Simulation summary

r2SCAN meta-GGA run on Cu1 Te2 Ti1 in P2_1/m finished: elastic tensor component C11 = 90.3 GPa, elastic tensor component C12 = 29.2 GPa, elastic tensor component C13 = 28.8 GPa, elastic tensor component C22 = 98.5 GPa, elastic tensor component C23 = 39.7 GPa, elastic tensor component C33 = 117 GPa